Computed values

With OFR2, we obtain for Rb₂SnBr₂Cl₄ in I4/mmm an excess enthalpy over a mechanical mixture of Fm-3m Rb₂SnBr₆ and Fm-3m Rb₂SnCl₆ of 4.493 meV per atom.